crystal  symmetry  theory  result
HfSnTe₂  P4mm  rVV10  cell volume V 110.1 Å³; number of formula units Z 1
Au₃SbSe₄  I-42m  PBEsol  cell volume V 422.0 Å³; number of atoms in the cell 16
NaBi₂InO₆  P2₁  r2SCAN  cell volume V 271.2 Å³; number of formula units Z 2; volume per atom 13.56 Å³
TaNb₂MoW₂  C2/m  PET-MAD-S 1.6 (machine-learned potential)  cell volume V (24 atoms) 404.1 Å³
LiTaOsSn  F-43m  LDA  cell volume V 243.2 Å³; number of atoms in the cell 16; volume per atom 15.20 Å³
kotulskite (PdTe)  P63/mmc  r2SCAN  cell volume V 86.92 Å³; number of formula units Z 2
PdCo₂RhO₆  R3  PET-OMat-S (machine-learned potential)  cell volume V (hexagonal axes, Z = 3) 309.5 Å³; volume per atom 10.32 Å³
La₂NiLiGe₄  Amm2  r2SCAN  cell volume V 318.9 Å³; number of atoms in the cell 16